When Li₃AlP₂ (P-4m2) is calculated with LAK, the unit cell volume is 96.18 Å³ and the number of atoms in the cell is 6.
We ran r2SCAN+SOC on AlTe (Fm-3m) and found that its unit cell volume (8 atoms) is 200.0 Å³.